Within BEEF-vdW, Ga$_2$ZnCu$_2$Mg (space group #164) is found to have a volume of the conventional unit cell of 94.85 Å³ and a number of atoms in the cell of 6.